DFT results

## Sc$_2$(BO$_3$)F$_3$ in P321, No. 150
HSE06 hybrid DFT results
volume of the conventional unit cell (9 atoms): 101.8 Å³
volume per atom: 11.31 Å³

## Ag$_3$Si in Cmmm, No. 65
DFT (PBEsol) results
cell volume V: 129.4 Å³
number of formula units Z: 2

## Zr$_3$Ni$_3$Sb$_4$ in I-43d, No. 220
r2SCAN meta-GGA results
cell volume: 752.4 Å³
number of formula units Z: 4

## GdMgAu2 in P4/mmm
DFT (PBE) results
cell volume: 86.44 Å³
number of atoms in the cell: 4
volume per atom: 21.61 Å³

## BaCaLa$_2$Cu in P4/mmm, No. 123
optB88-vdW results
cell volume V (Z = 1): 188.0 Å³
volume per atom: 37.60 Å³

## rhombohedral perovskite lanthanum gallate
SevenNet-l3i5 (machine-learned potential) results
unit cell volume (hexagonal axes): 364.9 Å³
number of atoms in the cell: 30
volume per atom: 12.16 Å³

## CsOsF6 in R-3m
r2SCAN meta-GGA results
volume of the conventional unit cell (hexagonal axes, 24 atoms): 447.0 Å³

## Pb$_2$HfTiO$_6$ in I4/m, No. 87
DFT (PBE) results
cell volume V: 266.0 Å³
number of atoms in the cell: 20